Calculated properties

r²SCAN+SOC gives ordered Ge0.5Si2.5C (R3m) an energy of formation of 0.3 eV/atom.
DFT-HSE06 predicts that LaO (I-43m) (remark: doubtful: it includes the strain energy of another functional's geometry) has an energy of formation of -2.9 eV/atom.
r²SCAN+rVV10 gives KBCl4 (P21/m) an energy of formation of -1.6 eV/atom.
DFT-r2SCAN gives Fe3Pd3Pt2 (C222) an energy of formation of -0.2 eV/atom.
DFT-r2SCAN gives Ti2In2N (R-3m) an energy of formation of -0.9 eV/atom.
BEEF-vdW, with its ensemble's spread predicts that CoTiO3 (R-3) has an energy of formation of -2.1 eV/atom. Experiment gives it a formation enthalpy of -291.5 kcal/mol (298 K).
DFT-r2SCAN predicts that YNiRh2B (P4/mmm) has an energy of formation of -0.7 eV/atom.
r²SCAN+D3(BJ) gives ordered Ga0.5Al0.5Te (P-6m2) an energy of formation of -0.4 eV/atom.
DFT-r2SCAN gives YGa4ScN6 (P3m1) an energy of formation of -0.9 eV/atom.
DFT-r2SCAN gives Y2MoC2 (P42/mnm) an energy of formation of -0.4 eV/atom.
r²SCAN+U gives a random alloy of NixMn1−xWO4 (x = 0.75) (P2/c) an energy of formation of -2.0 eV/atom.
DFT-PBEsol gives ZnSiSbAs (I212121) (m/n superlattice, m = 1, n = 1) an energy of formation of 0.0 eV/atom.